We ran r²SCAN+rVV10 on Ho(10-11) on top of BAs(110) (remark: this method failed a lab check: work of separation) and found that its interfacial work of separation is 2.97 J/m^2.
We ran HSE06 on F on O's site next to a vacancy of Sc in cubic Sc2O3 in Ia-3 and found that its metastable (0/-) acceptor level above the valence band is 1.60 eV, its metastable (0/-) acceptor level below the conduction band is 4.09 eV, its metastable (-/2-) double acceptor level above the valence band is 1.37 eV and its metastable (-/2-) double acceptor level below the conduction band is 4.33 eV.